Crystal, Symmetry, Method, Result
La8GaSn2, C2/m, DFT-r2SCAN, field gradient Vzz (Ga) 2.71 ×10²¹ V/m²; field gradient's asymmetry (Ga) 0.63; quadrupole coupling size (Ga) 11.2 MHz; highest NQR line (Ga) 5.97 MHz; field gradient Vzz (Sn) -4.65 ×10²¹ V/m²; field gradient's asymmetry (Sn) 0.84
Y4SnBiN, Cmcm, r2SCAN+rVV10, field gradient Vzz (N) 3.93 ×10²¹ V/m²; field gradient's asymmetry (N) 0.00; quadrupole coupling size (N) 1.94 MHz; highest NQR line (N) 1.46 MHz
Y2AsSe, R-3m, DFT-r2SCAN, field gradient Vzz (Y) 0.42 ×10²¹ V/m²; field gradient's asymmetry (Y) 0.00; field gradient Vzz (As) 1.15 ×10²¹ V/m²; field gradient's asymmetry (As) 0.00; quadrupole coupling size (As) 8.63 MHz; highest NQR line (As) 4.32 MHz
K7NbAs4, Pmn21, r2SCAN+rVV10, field gradient Vzz (Nb) 1.10 ×10²¹ V/m²; field gradient's asymmetry (Nb) 0.42; quadrupole coupling size (Nb) 8.51 MHz; highest NQR line (Nb) 1.40 MHz